* CdGeAsSb (Cc, no. 9), ε_biax = +2% in the (100) plane: r2SCAN meta-GGA energy relative to the unstrained cell 7.452 meV/atom, mean in-plane stress, positive in tension 2.060 GPa